Calculated properties

With hybrid HSE06, quasi-harmonic to first order, we obtain for Cu2InBSe4 (I-42m) a HSE06 direction-averaged linear CTE at 300 K of 9.9 10⁻⁶/K, a HSE06 average coefficient of linear thermal expansion between 300 and 1000 K of 10.8 10⁻⁶/K, a HSE06 Grüneisen parameter γ at 300 K of 1.17, a HSE06 thermal pressure coefficient at 300 K of 2.12 MPa/K, a coefficient of thermal expansion αa at 300 K calculated with the HSE06 hybrid functional of 6.7 10⁻⁶/K and a HSE06 αb at 300 K of 6.7 10⁻⁶/K.